Formula  Symmetry  Case  Theory  Remark  Result
fcc Cu(111) grown on trigonal BaMg$_2$As$_2$(10$\bar{1}$1)  -  -  r2SCAN+rVV10  -  minimum distance across the interface d$_{min}$ 2.52 Å; interface dipole (ID) 2.34 eV
Li2Ta2SeS3  P3m1  +1.5% uniaxial strain along [1-100], other dimensions held  PBEsol  -  lowest ω$_{opt}$(Γ) (< 0 if imaginary) 43.59 cm⁻¹; mean electronic dielectric constant ε$_∞$ 11.88; mean long-wavelength refractive index 3.446
Ba$_2$O$_5$Y$_2$  C2/m  -  GW (G₀W₀@r2SCAN)  -  theoretical band-gap energy 4.84 eV
H$_2$KO$_2$P (001)  C2/c  top layer H, then O  r2SCAN  -  γ$_{surf}$ 0.15 J m-2
DyCuOSe  P4/nmm  -  r2SCAN  -  mean on-site force constant Φ$_{ii}$ of Dy 206 N/m; mean on-site force constant Φ$_{ii}$ of Cu 38 N/m; mean on-site force constant Φ$_{ii}$ of O 198 N/m; mean on-site force constant Φ$_{ii}$ of Se 104 N/m
Ca$_4$Mg$_2$Sr  Cmmm  -  r2SCAN  -  interband contribution to ε$_2$ at 3 eV 3.0; interband contribution to ε$_2$ at 5 eV 2.2
AgPtY$_2$  Pmc2$_1$  -  r2SCAN  -  Drude plasma energy ħΩ_p 3.28 eV; Fermi velocity v$_F$ (rms) 4.04 ×10⁵ m/s; ρλ 19.3 ×10⁻¹⁶ Ω m²; lowest free-carrier plasma energy 2.87 eV; maximum plasma frequency 3.78 eV; best-axis ρλ 14.4 ×10⁻¹⁶ Ω m²
non-crystalline boron magnesium silicon oxide (Mg/(B+Mg+Si) = 0.34, Si/(B+Mg+Si) = 0.12)  -  -  r2SCAN with HSE06's shift  a learned potential made the glass  theoretical Tauc optical gap 6.656 eV; index of refraction at 633 nm 1.554